DFT results

LuInSe2 (space group R3m) by HISS -> calculated minimum direct energy gap 2.490 eV
Sc₃YAl₂N₆ (space group P3̄m1, No. 164) by DFT-r2SCAN -> calculated minimum direct energy gap 1.486 eV
Sr2LuPO6 (space group Fm-3m), started as R-3 by DFT-r2SCAN -> calculated minimum direct energy gap 5.612 eV
InGa₃Al₂P₆ (space group C222, No. 21) by DFT-PBEsol -> calculated minimum direct energy gap 1.555 eV